Calculated properties

IrGe(001) [Pnma]/InGa3N4(010) [Cm] [wurtzite (11-20)]; r2SCAN+rVV10 (remark: this method failed a lab check: work of separation); work of separation: 2.27 J/m²
Pb(111) on Ta-ended TaN(0001) (ε-TaN structure); r2SCAN+rVV10; work of separation: 3.05 J/m²; min(W_sep, 2γ_metal): 0.931 J/m²; contact angle: 0 deg; film–substrate separation: 2.24 Å
Co(111) [Fm-3m]/OsSb2(110) [Pnnm], fit 3; r2SCAN+rVV10 (remark: this method failed a lab check: work of separation); work of separation: 2.02 J/m²
Mo2N(001) [I41/amd]/PtS(101) [P42/mmc]; r2SCAN+rVV10 (remark: this method failed a lab check: work of separation); work of separation: 2.50 J/m²
ScB12(100) [Fm-3m]/AlGa3N4(010) [Cm] [wurtzite (11-20)]; r2SCAN+rVV10 (remark: this method failed a lab check: work of separation); work of separation: 3.16 J/m²
La(0001) [P63/mmc]/ZnSiO3(110) [C2/c]; r2SCAN+rVV10 (remark: this method failed a lab check: work of separation); work of separation: 2.43 J/m²
HgIn(01-12) [R-3m]/MoSe2(0001) [P63/mmc]; r2SCAN+rVV10 (remark: this method failed a lab check: work of separation); work of separation: 0.46 J/m²
CdTe(110) [F-43m]/SrN2O6(110) [Pa-3]; r2SCAN+rVV10; work of separation: 0.30 J/m²; shortest film–substrate distance: 2.38 Å; potential step due to the interface dipole: -0.02 eV
Pd(111) on ZrSi(210) (FeB structure); r2SCAN+rVV10 (remark: this method failed its lab check); work of separation: 3.87 J/m²; min(W_sep, 2γ_metal): 3.78 J/m²; contact angle: 0 deg
P2/c MgWO4(110) on Pm-3m ScF3(110); r2SCAN+rVV10; work of separation: 1.23 J/m²; shortest film–substrate distance: 1.91 Å; potential step due to the interface dipole: -0.67 eV
Ni(111) on Ta-ended TaN(10−12) (tungsten carbide structure); r2SCAN+rVV10; work of separation: 4.47 J/m²; min(W_sep, 2γ_metal): 4.47 J/m²; contact angle: 36.0 deg; film–substrate separation: 1.78 Å
BaSe(100) [Fm-3m]/AlN(11-20) [P63mc]; r2SCAN+rVV10; work of separation: 0.599 J/m²; shortest film–substrate distance: 2.65 Å; potential step due to the interface dipole: -1.00 eV